Calculated properties

A Sb substitutional on Sn (Sb_Sn) in tetragonal Pd5SnP (space group P4/mmm) (substituted fraction x = 1/4) was studied in MACE-MPA-0 (machine-learned potential), where its energy of substitution equals 0.52 eV.
tetragonal Ti2TaVN2 (space group P4mm) was studied in r2SCAN, where its calculated band-gap energy equals 0.00 eV.
Within r2SCAN, triclinic Sr3Si2B6O16 (space group P-1) (600 K) is found to have a median velocity of phonons carrying heat along the worst-conducting direction of 2.1 km s⁻¹ and a median τ_ph (heat carriers, lowest-κ direction) of 4.4 ps.
Within r2SCAN+rVV10, the (016) face of monoclinic Ni4Ge3Si (space group P21/m) (ISPIN = 1) is found to have an E_surf of 1.84 J/m2.
monoclinic Mg5CoO6 (space group C2/m) was studied in r2SCAN+U, where its modulus of elasticity in shear equals 124 GPa, its elastic modulus equals 299 GPa, its Poisson ratio equals 0.21, its density equals 4.09 g/cm3, its bulk modulus equals 171 GPa and its universal anisotropy factor A_U equals 0.14.
monoclinic KNaVSe3 (space group C2/c) was studied in r2SCAN+rVV10, where its magnetic ordering temperature in the mean-field approximation equals 119 K, its paramagnetic Curie–Weiss temperature equals 119 K and its energy width of the spin-wave spectrum equals 123 meV.
Within r2SCAN, the (10-10) surface of BeS (space group P63mc) is found to have an E_surf of 0.83 J/m2.
tetragonal Rb2TeCl2F4 (space group I4/mmm) was studied in r2SCAN+rVV10, where its formation energy from the elements equals -2.26 eV atom⁻¹.
Within r2SCAN+rVV10, the (211) face of tetragonal (SF3)(BF4) (space group I-42m) is found to have an E_surf of 0.06 J/m2.
Within r2SCAN+U, monoclinic Tl2InNpBr8 (space group P2/m) is found to have a site-projected magnetic moment of Np of 3.77 μ_B.
Within r2SCAN+U, monoclinic Bi2MnF8 (space group C2/m) is found to have a Néel temperature of 1.6 K, a magnetic ordering temperature in the mean-field approximation of 7.3 K, a paramagnetic Curie–Weiss temperature of -8.2 K, an energy width of the spin-wave spectrum of 0.77 meV and a fastest spin-wave speed of 0.44 km s⁻¹.
CoSb2O3Cl2 (space group P-1) was studied in r2SCAN+U+rVV10, where its distance to the convex hull equals 0.0 meV atom⁻¹, its density equals 4.66 g/cm3 and its spin-orbit-corrected formation energy per atom equals -1.344 eV atom⁻¹.
monoclinic Ba2CrNpS6 (space group C2/m) was studied in r2SCAN, where its hole effective mass along the b axis equals 1.1 m_e, its m_h* (11° from c) equals 2.5 m_e and its hole effective mass at 11° from the a* axis equals 4.3 m_e.
rhombohedral Ni2PdSi4 (space group R-3m) was studied in r2SCAN with the coupling to phonons, where its Sommerfeld constant from r2SCAN with any spin-orbit coupling correction included equals 5.70 mJ/(mol K²).
tetragonal Mn6FeIr3Ga2 (space group I-4m2) was studied in r2SCAN, where its density equals 11.10 g/cm3, its cohesive energy equals 4.65 eV atom⁻¹ and its electronic DOS g(E_F) equals 0.451 per eV per atom.
monoclinic MoCoPt6 (space group C2/m) was studied in r2SCAN, where its d ln M/d ln V equals 0.63 and its bulk modulus equals 260 GPa.